According to r²SCAN, orthorhombic PbAl2S4 [#66] has a conduction-band effective mass along c of 0.49 m_0, a conduction-band effective mass along b of 0.51 m_0 and an electron effective mass along a of 5.4 m_0.

According to r²SCAN, monoclinic K2LiVO4 [#12] has an electron mass 14° off the a-axis of 6.4 m_0, a conduction-band effective mass along b of 14 m_0 and a me* at 14° from the ab-plane normal of 20 m_0.

According to r²SCAN+rVV10, CsNaSrCl4 [P21/m] has an electron mass 5° off the a-axis of 0.46 m_0, a conduction-band effective mass along b of 0.47 m_0 and a me* at 5° from the ab-plane normal of 0.48 m_0.

At the r²SCAN+rVV10 level, orthorhombic KTlCdGeTe4 [#23] shows a conduction-band effective mass along b of 0.39 m_0, an electron effective mass along a of 0.55 m_0 and a conduction-band effective mass along c of 0.83 m_0.

At the r²SCAN+rVV10 level, triclinic C22H16N2O14 [#2] shows an effective electron mass at 9° to the c direction of 17 m_0.

According to r²SCAN+rVV10, Rb2NaBiBr6 [P21/c] has a conduction-band effective mass along b of 0.60 m_0, an electron mass 26° off the [101] direction of 0.81 m_0 and an electron mass 10° off the [10−1] direction of 1.5 m_0.

At the r²SCAN level, orthorhombic RuO2F [#52] shows an electron effective mass along a of 3.8 m_0, a conduction-band effective mass along b of 5.4 m_0 and a conduction-band effective mass along c of 44 m_0.

At the r²SCAN level, tetragonal RaEuZr2O6 [#123] shows an ab-plane effective electron mass of 0.44 m_0 and a conduction-band effective mass along c of 0.95 m_0.

According to r²SCAN+U, V6O7F5 [P1] has an effective electron mass along a direction 18° from [010] of 1.6 m_0, an electron mass 8° off the a-axis of 3.9 m_0 and a me* at 17° from the ab-plane normal of 8.3 m_0.

According to r²SCAN+rVV10, monoclinic K3AcU2Te6 [#12] has a conduction-band effective mass along b of 0.37 m_0, an electron mass 3° off the a-axis of 0.39 m_0 and a me* at 3° from the ab-plane normal of 0.66 m_0.

According to r²SCAN+rVV10, C12H14AgN3O3S [Pc] has a CB effective mass me* at 10° from the a* direction of 1.8 m_0 and an effective electron mass at 10° to the c direction of 5.7 m_0.

According to r²SCAN+rVV10, rhombohedral ordered KBr0.5Cl0.5 [#166] has an ab-plane effective electron mass of 0.42 m_0 and a conduction-band effective mass along c of 0.41 m_0.

At the r²SCAN+U level, tetragonal CrSnVO6 [#102] shows an ab-plane effective electron mass of 4.0 m_0 and a conduction-band effective mass along c of 1.9 m_0.

At the r²SCAN level, triclinic BaCaLaSbO6 [#2] shows an electron mass 5° off the [1−10] direction of 0.62 m_0, a me* at 5° from the ab-plane normal of 0.75 m_0 and a conduction-band effective mass along the [110] axis of 0.79 m_0.

At the r²SCAN+rVV10 level, FrAuPuSe3 [Cmcm] shows an electron effective mass along a of 3.2 m_0 and a conduction-band effective mass along c of 46 m_0.

According to r²SCAN+rVV10, C10H22O4SeSn2 [P-1] has a CB effective mass me* at 22° from the a* direction of 19 m_0.